Simulation summary

zinc-blende MgSe [F-43m]; HSE06; volume 26 Å³/atom
K2NiF4-type Ca2GeO4, germanium vacancy, under the most favorable growth conditions for the defect; r²SCAN with HSE06 band edges; energy of formation for net charge +2 with the electron chemical potential at the VBM 3.11 eV; energy of formation for net charge +1 with the electron chemical potential at the VBM 4.15 eV; energy of formation for net charge -1 with the electron chemical potential at the VBM 6.49 eV; energy of formation for net charge -3 with the electron chemical potential at the VBM 9.68 eV; energy of formation for net charge -4 with the electron chemical potential at the VBM 12.14 eV
orthorhombic CoCuRuTa [Pmmm]; r2SCAN; enthalpy of formation -0.1 eV atom⁻¹
monoclinic Ag2BaS2Se2Si [C2]; HSE06 + spin-orbit coupling; undoped Seebeck coefficient along the best-conducting direction at 900 K -233 uV/K; Seebeck coefficient S of the undoped material at 900 K along the axis of second-highest conductivity -166 uV/K; 900 K undoped thermopower along the axis of third-highest σ -185 uV/K
tetragonal Ba2BiCa2OP [I4mm]; r²SCAN + spin-orbit coupling (remark: The undoped crystal's own electrons and holes change the coefficient by 10 μV/K or more up to 10¹⁸ per cm³ at 300 K, up to 10¹⁹ at 600 K and up to 10¹⁹ at 900 K, and the second set's often at heavier doping and lower temperature too. Those values hang on the gap, and on giving electrons and holes the same relaxation time. r2SCAN usually makes a gap too narrow. HSE06 gives these bands a gap of 0.37 eV); ratio of electrical conductivity to relaxation time at 300 K without doping 0.031 ×10¹⁸ per Ω m s; ratio of electrical conductivity to relaxation time at 600 K without doping 0.48 ×10¹⁸ per Ω m s; ratio of electrical conductivity to relaxation time at 900 K without doping 1.5 ×10¹⁸ per Ω m s
orthorhombic As2S5Sr2 [Pca2_1]; r2SCAN; electron density-of-states effective mass 0.64 mₑ; conduction-band effective DOS at 300 K 1.3e+19 cm⁻³; energy offset of the second conduction band from the first 0.00 eV; m_h* 0.96 mₑ; hole density-of-states effective mass 1.4 mₑ; N_V (300 K) 4.3e+19 cm⁻³
monoclinic Na3NiO6Tl2 [C2/m]; r²SCAN+U; energy above hull (E_hull) 51 meV per atom; ρ 7.13 g/cm^3; ΔE_f with SOC -1.245 eV atom⁻¹
spinel S4Y2Zn, 300 K; r2SCAN; median heat-carrier MFP 140 nm; thermal-conductivity-weighted median phonon group velocity 2.7 km/s; median heat-carrier lifetime 47 ps
monoclinic Al4Y3Zn2 [C2/m]; r2SCAN; volume 21 Å³/atom
hexagonal BInNb2 [P6_3/mmc]; r2SCAN; principal component of the electric field gradient at the niobium site 4.76 ×10²¹ V/m²; η_Q(Nb) 0.00; magnitude of e²qQ/h at the Nb site 36.8 MHz; maximum niobium nuclear quadrupole resonance (NQR) frequency 6.14 MHz; principal component of the electric field gradient at the indium site -21.4 ×10²¹ V/m²; η_Q(In) 0.00
CdSe0.0625Te0.9375/Cd0.5625Mg0.4375Te on CdTe(001); HSE06 + spin-orbit coupling; conduction band offset ΔE_c (positive if lower in CdSe0.0625Te0.9375) 0.479 eV; valence band offset ΔE_v (positive if lower in Cd0.5625Mg0.4375Te) 0.263 eV; calculated band gap of CdSe0.0625Te0.9375 1.199 eV; calculated band gap of Cd0.5625Mg0.4375Te 1.941 eV
orthorhombic CaLaSn2 [Amm2]; r2SCAN; imaginary part of the interband dielectric function at 3 eV 17; imaginary part of the interband dielectric function at 5 eV 8.0
Pt3Ga [P4/mbm]; r2SCAN; CIE L* 82; redness (a*) 0.00; colour coordinate b* -3; CIELAB chroma C* 3
orthorhombic Co4Cu3Fe [Pmmm]; PBEsol; enthalpy of formation 0.1 eV atom⁻¹
SrMnTi(PO4)3 [Cc]; r²SCAN+U; electron density-of-states effective mass 1.4 mₑ; conduction-band effective DOS at 300 K 4.4e+19 cm⁻³; E(next same-spin CB) − E(lowest CB) 0.49 eV; E_CBM(opposite spin) − E_CBM 0.98 eV; m_h* 2.2 mₑ; hole density-of-states effective mass 1.5 mₑ
double perovskite MgMoO6Sr2 [P2_1/c]; r2SCAN; avg. Bader vol. (Sr) 15.8 Å^3; avg. Bader vol. (Mg) 4.4 Å^3; avg. Bader vol. (Mo) 8.2 Å^3; avg. Bader vol. (O) 13.2 Å^3